Simulation summary

compound & symmetry & system & method & result \\
\hline
BiCa$_2$GaO$_6$ & P2$_1$/c & holes & r2SCAN with spin–orbit coupling & thermoelectric power (TEP) at 600 K with doping of 1e+18 per cubic centimetre 822 μV K⁻¹; thermoelectric power (TEP) at 600 K with doping of 1e+19 per cubic centimetre 624 μV K⁻¹; thermoelectric power (TEP) at 600 K with doping of 1e+20 per cubic centimetre 426 μV K⁻¹; thermoelectric power (TEP) at 600 K with doping of 1e+21 per cubic centimetre 234 μV K⁻¹ \\
Sc$_2$Zn$_5$Zr & I4/mmm & - & r²SCAN & DOS at the Fermi level 0.51 per eV per atom \\
CsPuGeSe3 & P21/m & - & r2SCAN+rVV10 & centroid of the occupied Ge 4s PDOS (E$_{VBM}$ = 0) -7.63 eV; occupation n_4p per Ge atom 2.1; occupation n_4p per Se atom 4.6; centroid of the occupied Se 4p PDOS (E$_{VBM}$ = 0) -2.67 eV \\
As2O2Cl6 & P21/c & - & r2SCAN+rVV10 & average partial charge on arsenic by Bader partitioning 2.25 e; average partial charge on oxygen by Bader partitioning -1.09 e; average partial charge on chlorine by Bader partitioning -0.39 e \\